Compound & Symmetry & Functional & Result \\
\hline
CaTiF6 (calcium fluorotitanate) & #225 & r2SCAN meta-GGA & unit-cell volume 559.7 Å³; number of formula units Z 4 \\
Ta4Fe3 & #191 & r2SCAN+rVV10 & unit cell volume (7 atoms) 103.8 Å³ \\
ReSSe & #187 & PBE+D3(BJ) & unit cell volume (Z = 4) 213.3 Å³ \\
Sr2PtScO6 & #12 & r2SCAN meta-GGA & cell volume V 255.2 Å³; number of formula units Z 2 \\
Ca3WO6 & R-3 & DFT (PBEsol) & cell volume V (hexagonal axes, Z = 6) 821.4 Å³; volume per atom 13.69 Å³ \\
MoS3 (molybdenum trisulphide) & #221 & DFT (PBE) & cell volume (4 atoms) 102.6 Å³ \\
FeB-type titanium monosilicide & - & DFT (PBEsol) & unit cell volume (8 atoms) 116.7 Å³ \\
La3CdAlS7 & #173 & r2SCAN meta-GGA & unit cell volume (Z = 2) 565.2 Å³ \\
K4As3 & #63 & DFT (PBEsol) & unit-cell volume 907.4 Å³; number of formula units Z 4 \\
Pb5Ge3O11 & P3 & HSE06+D3 & unit cell volume 950.2 Å³; number of atoms in the cell 57; volume per atom 16.67 Å³ \\
Cu2Al3 & I4/mmm & r2SCAN meta-GGA & conventional cell volume 137.5 Å³; number of atoms in the cell 10 \\
ICl (iodine chloride) & #14 & r2SCAN+D3(BJ) & unit cell volume (Z = 8) 550.0 Å³; volume per atom 34.37 Å³ \\